Calculated properties

| Formula | Symmetry | Functional | Remark | Highest zone-center phonon frequency [cm-1] |
|---|---|---|---|---|
| trigonal Li$_7$Pt$_2$ | P$\bar{3}$1m, #162 | MACE-MPA-0 (machine-learned potential) | without LO-TO splitting | 385 |